Computed values

* SrNiPaS3 (space group Cmcm): r2SCAN meta-GGA max. atomic-sphere spin moment ms 0.70 Bohr magnetons, total energy of the lowest non-AM ordering minus that of the lowest AM ordering -3.2 meV per magnetic atom
* MnGa2Br6 (space group No. 15): r²SCAN+U+rVV10 max. atomic-sphere spin moment ms 4.48 Bohr magnetons
* MnRhPdPt (space group Pmmm): r2SCAN meta-GGA max. atomic-sphere spin moment ms 4.03 Bohr magnetons
* La3Co3Al (space group Cmcm): r2SCAN meta-GGA max. atomic-sphere spin moment ms 1.51 Bohr magnetons, total energy of the lowest non-AM ordering minus that of the lowest AM ordering -107 meV per magnetic atom
* BaGd2PdO5 (space group No. 127): r2SCAN meta-GGA max. atomic-sphere spin moment ms 6.84 Bohr magnetons, average spin splitting within 1 eV below the valence band maximum 0.017 eV, mean spin splitting ⟨ΔEs⟩ of the empty bands (lowest 1 eV) 0.020 eV, total energy of the lowest non-AM ordering minus that of the lowest AM ordering 0.0 meV per magnetic atom
* MoIrSi (space group Pnma): r2SCAN meta-GGA max. atomic-sphere spin moment ms 0.61 Bohr magnetons, average spin splitting within 1 eV below the valence band maximum 0.060 eV, mean spin splitting ⟨ΔEs⟩ of the empty bands (lowest 1 eV) 0.044 eV, maximum spin polarisation of the current 13 %, total energy of the lowest non-AM ordering minus that of the lowest AM ordering 2.6 meV per magnetic atom
* La2TiZnAs2O2 (space group No. 115): r2SCAN meta-GGA max. atomic-sphere spin moment ms 0.70 Bohr magnetons
* ScZr2In (space group No. 139): r2SCAN meta-GGA max. atomic-sphere spin moment ms 0.26 Bohr magnetons